Pt5NiGe2Si (Pm, no. 6) by GGA-PBE => unit cell volume 135.0 Å³, number of formula units Z 1
K3AlBr6 (Cmc21, no. 36) by r2SCAN+rVV10 => unit cell volume 1431 Å³, number of atoms in the cell 40
BeMg3S4 (I-42m) by vdW-DF2 => volume of the conventional unit cell 338.1 Å³, number of atoms in the cell 16
hcp Cu (P63/mmc) by r²SCAN => unit cell volume (2 atoms) 22.91 Å³
TiMoC (P3m1) by PET-OMat-S (machine-learned potential) => unit-cell volume 38.04 Å³, number of atoms in the cell 3
LaPdAl3 (I-4m2, no. 119) by r²SCAN => unit cell volume (Z = 2) 203.6 Å³
Ta4FeS8 (F-43m) by GGA-PBEsol => cell volume 960.1 Å³, number of formula units Z 4
CaLa2Rh9 (R-3m) by r²SCAN => volume of the unit cell (hexagonal axes) 642.6 Å³, number of formula units Z 3, volume per atom 17.85 Å³
ε-Au3In by MACE-MPA-0 (machine-learned potential) => cell volume 152.0 Å³, number of atoms in the cell 8
ScAl3N4 (P-43m, no. 215) by SCAN => unit-cell volume 90.83 Å³, number of atoms in the cell 8, volume per atom 11.35 Å³
SnSi6C3Ge4 (Cm, no. 8) by GGA-PBEsol => cell volume V (Z = 2) 450.2 Å³
SrLaPt2Zn2 (P-3m1, no. 164) by GGA-PBEsol => unit cell volume (6 atoms) 133.7 Å³
Tl4ZnNb2O8 (C2/m, no. 12) by HSE => volume of the conventional unit cell (90 atoms) 1903 Å³
Hf4AuSiC2 (P-6m2, no. 187) by GGA-PBEsol => volume of the conventional unit cell (Z = 1) 124.7 Å³
Ga3PAs2 (I-4m2, no. 119) by MACE-MPA-0 (machine-learned potential) => cell volume (Z = 2) 272.2 Å³
MgLiSn (F-43m) by GGA-PBE => volume of the conventional unit cell 265.5 Å³, number of formula units Z 4
Sc4MnRu (Pmmn, no. 59) by GGA-PBEsol => cell volume V 223.4 Å³, number of formula units Z 2, volume per atom 18.61 Å³
B2 RuGa by PBE+D3 => cell volume V 26.94 Å³, number of formula units Z 1
RuCoO3 (R-3, no. 148) by SevenNet-0 (machine-learned potential) => unit cell volume (hexagonal axes) 321.1 Å³, number of atoms in the cell 30
α-GeTe (R3m) by GGA-PBE => unit cell volume (hexagonal axes) 170.3 Å³, number of atoms in the cell 6
Cu2InGa4 (C2/m) by r²SCAN => unit-cell volume 241.2 Å³, number of atoms in the cell 14
Sr5V4O15 (P-3m1, no. 164) by PET-OMAD-S (machine-learned potential) => unit cell volume (Z = 1) 277.9 Å³
CdZnTe2 (P3m1) by Stillinger-Weber (force field) => unit cell volume 248.2 Å³, number of atoms in the cell 8, volume per atom 31.02 Å³
Sc4SnSbTe2 (P2/m, no. 10) by r²SCAN => cell volume (Z = 1) 205.2 Å³, volume per atom 25.65 Å³
TiO2 (P3121, no. 152) by AM05+U => cell volume (9 atoms) 187.9 Å³
InOOH-type ScO(OH) by r2SCAN+rVV10 => unit cell volume 75.12 Å³, number of atoms in the cell 8, volume per atom 9.390 Å³
NbIr5Al4 (P4/mmm, no. 123) by PET-OMAD-S (machine-learned potential) => unit cell volume 138.1 Å³, number of formula units Z 1
In6As5Sb (P3m1, no. 156) by PET-MAD-S 1.6 (machine-learned potential) => unit-cell volume 353.2 Å³, number of formula units Z 1
Ti3Co4Ag (P3m1, no. 156) by GGA-PBEsol => unit cell volume (8 atoms) 105.6 Å³
SnGeO4 (Pmn21) by rigid-ion Morse (force field) => unit-cell volume 127.7 Å³, number of formula units Z 2
Sn5Se6 (C2/m, no. 12) by r2SCAN+rVV10 => conventional cell volume 594.9 Å³, number of atoms in the cell 22
MoVC2 (P-3m1, no. 164) by MACE-MPA-0 (machine-learned potential) => conventional cell volume 39.90 Å³, number of atoms in the cell 4